DFT results

rock-salt cadmium oxide, Na-on-Cd substitution, doped with 3.7% sodium by PBEsol => density of electronic states g(E) within roughly 0.4 eV on either side of the Fermi level 0.387 states/eV per atom
Pt2Si3 (space group P63/mmc), Fe substituting for Si (6-fold site), 4.17% Fe by HSE06 => density of electronic states g(E) within roughly 0.4 eV on either side of the Fermi level 0.221 states/eV per atom, electron spin polarization in an energy window around E$_F$ 4.75 %, total spin moment per cell 3.565 μ_B, highest spin magnetic moment among all atomic sites 3.555 μ_B
NiBr2 (space group Pa-3) by r2SCAN (remark: not the ground state; doubtful) => density of electronic states g(E) within roughly 0.4 eV on either side of the Fermi level 0.889 states/eV per atom, elastic modulus C$_{11}$ 63.51 GPa, elastic modulus C$_{12}$ 68.35 GPa, elastic modulus C$_{44}$ 14.19 GPa
NbVC (space group P3m1, No. 156), neutral Nb vacancy defect (site 1 of 3), 36-atom supercell by r²SCAN-L => density of electronic states g(E) within roughly 0.4 eV on either side of the Fermi level 0.627 states/eV per atom
In8N3As5 (space group I-4m2), Ge substituting for As (site 1 of 2), 1 in 10 by r²SCAN+SOC => density of electronic states g(E) within roughly 0.4 eV on either side of the Fermi level 0.186 states/eV per atom
Hf2V3Pt (space group R-3m) by TM => density of electronic states g(E) within roughly 0.4 eV on either side of the Fermi level 0.850 states/eV per atom
ordered SnSSe$_{0.25}$Te$_{0.75}$ (space group P3m1, No. 156), (0001) biaxial strain, ε$_∥$ = +2%, ε$_⊥$ = 0 by r²SCAN+D3(BJ) => density of electronic states g(E) within roughly 0.4 eV on either side of the Fermi level 0.213 states/eV per atom, E$_{strain}$ 7.358 meV/atom, average in-plane stress (tensile positive) 2.192 GPa
Mg$_3$Sc$_3$Rh$_2$ (space group P$\bar{6}$2m, No. 189) by PBEsol => density of electronic states g(E) within roughly 0.4 eV on either side of the Fermi level 0.744 states/eV per atom
Sb2AsTe (space group C2/m), +3% shear strain between [010] and [100] by HSE06 => density of electronic states g(E) within roughly 0.4 eV on either side of the Fermi level 0.499 states/eV per atom, E$_{strain}$ 2.050 meV/atom, shear stress τ 0.647 GPa
HfTi$_4$Mo$_3$Si$_8$ (space group Pmm2, No. 25), In-on-Si substitution (site 2 of 4), substituted fraction x = 1/16 by LDA => density of electronic states g(E) within roughly 0.4 eV on either side of the Fermi level 0.609 states/eV per atom
V$_2$MoCr (space group Immm, No. 71) by PBEsol => density of electronic states g(E) within roughly 0.4 eV on either side of the Fermi level 0.931 states/eV per atom
La2InGe2 (space group P4/mbm), Zr substituting for La, 25% Zr by HSE06 => density of electronic states g(E) within roughly 0.4 eV on either side of the Fermi level 0.339 states/eV per atom
La2Y3PdPt (space group P-1), -0.75% biaxial strain in the (001) plane by PBEsol => density of electronic states g(E) within roughly 0.4 eV on either side of the Fermi level 1.132 states/eV per atom, E$_{strain}$ 0.852 meV/atom, average in-plane stress (tensile positive) -0.686 GPa
U3Au3Sn4 (space group I-43d) by LDA (remark: not the ground state) => density of electronic states g(E) within roughly 0.4 eV on either side of the Fermi level 2.274 states/eV per atom, electron spin polarization in an energy window around E$_F$ 77.47 %, highest spin magnetic moment among all atomic sites 1.644 μ_B
InAl$_2$NAs$_2$ (space group P3m1, No. 156) by HSE06 => density of electronic states g(E) within roughly 0.4 eV on either side of the Fermi level 0.067 states/eV per atom
IrNi$_3$Co$_6$Al$_2$ (space group P3m1, No. 156) by PBEsol+SOC => density of electronic states g(E) within roughly 0.4 eV on either side of the Fermi level 1.262 states/eV per atom, highest spin magnetic moment among all atomic sites 1.635 μ_B, maximum absolute m$_{orb}$ over all atomic sites 0.099 μ_B
Cu2Co2PtMn (space group P4/mmm) by r2SCAN => density of electronic states g(E) within roughly 0.4 eV on either side of the Fermi level 0.630 states/eV per atom, electron spin polarization in an energy window around E$_F$ -55.44 %, maximum zone-centre phonon frequency ω$_{max}$ of the modelled cell 296.6 cm^-1, highest spin magnetic moment among all atomic sites 3.834 μ_B
Zr$_4$TiTaN$_6$ (space group Amm2, No. 38) by PBEsol => density of electronic states g(E) within roughly 0.4 eV on either side of the Fermi level 0.330 states/eV per atom
HfNbF$_6$ (space group P4/mmm, No. 123), ordering with P4/mmm symmetry, 33% of pairs unlike by r2SCAN => density of electronic states g(E) within roughly 0.4 eV on either side of the Fermi level 0.675 states/eV per atom
Pt$_7$Ni$_5$ (space group P2/m, No. 10), neutral Ni vacancy defect (next to 5 Ni and 7 Pt), 24-atom supercell by PBEsol (remark: doubtful: it relaxed to a cell whose proportions differ from the given one's by over 8%) => density of electronic states g(E) within roughly 0.4 eV on either side of the Fermi level 1.506 states/eV per atom, electron spin polarization in an energy window around E$_F$ -28.58 %, total spin moment per cell 8.99 μ_B, highest spin magnetic moment among all atomic sites 0.698 μ_B
Co$_2$AlSn (space group P4/mmm, No. 123), ordering with P4/mmm symmetry, 67% of pairs unlike by PBEsol => density of electronic states g(E) within roughly 0.4 eV on either side of the Fermi level 0.519 states/eV per atom, electron spin polarization in an energy window around E$_F$ -1.55 %, highest spin magnetic moment among all atomic sites 0.642 μ_B
TiCu2Al (space group Fm-3m), Zn substituting for Al, 1 in 8 by PBEsol => density of electronic states g(E) within roughly 0.4 eV on either side of the Fermi level 0.436 states/eV per atom
Sr$_2$ZnGa$_3$Al$_4$ (space group P$\bar{4}$m2, No. 115), neutral Ga on the Al site (site 1 of 3), 40-atom supercell by HSE06 => density of electronic states g(E) within roughly 0.4 eV on either side of the Fermi level 0.197 states/eV per atom
ZrTa$_3$Si$_4$Te$_4$ (space group I4mm, No. 107), (001) biaxial strain, ε$_∥$ = +2.4%, ε$_⊥$ = 0 by rVV10 => density of electronic states g(E) within roughly 0.4 eV on either side of the Fermi level 0.402 states/eV per atom, E$_{strain}$ 15.69 meV/atom, average in-plane stress (tensile positive) 4.452 GPa